Computed values

- Ba₅Nb₆O₁₈ (space group P4/mmm): r2SCAN meta-GGA net magnetic moment 0.00 μB per formula unit
- Sc₂Te₃ (scandium(III) telluride) (space group P2₁/m): r²SCAN+rVV10 magnetic moment 0.00 μB per formula unit
- LiFeP₂O₇ (lithium iron(III) pyrophosphate) (space group P2₁): r²SCAN+U net moment per formula unit 0.00 μB
- TbCu2Al (space group Fm-3m): DFT (PBEsol) (remark: 4f moments left out) net magnetic moment 0.00 μB/formula unit
- Y₃Cu₂ (space group P4/mbm): r²SCAN+rVV10 total magnetic moment 0.00 μB per formula unit
- CuTi₆N₃S₆ (space group P-31m): r2SCAN meta-GGA total magnetization 0.00 μB per formula unit
- MnFe₂O₄ (Mn ferrite) (space group C2/m): r²SCAN+U (remark: the magnetic order is undecided) total spin moment 2.50 μB/formula unit
- Re4S3Se3Te2 (space group P3m1): DFT-LDA magnetic moment per formula unit 0.00 μB
- RbMgMnF6 (space group Imma): PBE+U magnetic moment per formula unit 0.00 μB
- Ba3Cr2SbO9 (space group Ama2): r²SCAN+U magnetic moment 5.00 μB per formula unit
- In2CrTe4 (space group C2): r²SCAN+rVV10 (remark: the magnetic order is undecided) magnetic moment 0.00 μB/formula unit
- K₄MnZnTe₄ (space group I222): HSE06 hybrid DFT (remark: another spin order may be lower) total spin moment per formula unit 5.0 μB
- Mn₃SiC (space group I4/mcm): DFT-LDA total magnetic moment 0.97 μB/formula unit
- Sr₃FeRhO₇ (space group I4mm): r²SCAN+U magnetic moment 0.00 μB per formula unit
- Sr₂MoO₄ (space group Immm): r²SCAN+U total magnetization 0.00 μB per formula unit
- PtNi₆ (space group C2/m): DFT (PBE) total spin moment 4.22 μB per formula unit
- BiNiO(AsO₄) (space group P-1): r²SCAN+U net magnetic moment 0.00 μB/formula unit
- BaSrZrMnO₆ (space group Pmmm): r2SCAN meta-GGA (remark: not the ground state) total magnetic moment 3.00 μB per formula unit
- Fe₄Ni (space group Fmmm): WC total magnetic moment per formula unit 9.83 μB
- RhAu₈ (space group I4/mmm): r2SCAN meta-GGA M_tot per f.u. 0.00 Bohr magnetons
- EuPd₂Si₂ (space group I4/mmm): DFT-LDA (remark: in its own antiferromagnetic order) total magnetization 0.00 μB per formula unit
- marcasite chromium diantimonide: r²SCAN+D4 (remark: in its own antiferromagnetic order) total magnetization 0.00 μB per formula unit
- Ag₇Sn (space group P-6m2): r²SCAN+rVV10 magnetic moment per formula unit 0.00 μB
- Mg₃(AsO₄)₂ (magnesium orthoarsenate) (space group P2₁/c): r2SCAN meta-GGA total spin moment per formula unit 0.00 μB
- Ca₄MgPb₃ (space group Im-3m): r2SCAN meta-GGA total spin moment 0.00 μB/formula unit
- TcNi6Ga (space group P4/mmm): r2SCAN meta-GGA M_tot per f.u. 2.11 Bohr magnetons
- CsTi4Ta6In4 (space group P4/mmm): DFT (PBEsol) total magnetic moment 0.00 μB/formula unit
- Rh₂Ta₉S₆ (space group P-62m): r2SCAN meta-GGA total spin moment 0.00 μB per formula unit
- BaSeF (space group C2/m): r2SCAN meta-GGA net moment per formula unit 0.00 μB
- RbGeIO₆ (space group P312): HSE06 hybrid DFT magnetic moment per formula unit 0.00 μB
- MgMn₂HgTe₄ (space group Pm): vdW-DF2 (remark: not the ground state) M_tot per f.u. 10.00 Bohr magnetons
- CaAl₂As₂O₇ (space group R32): r2SCAN meta-GGA magnetic moment 0.00 μB/formula unit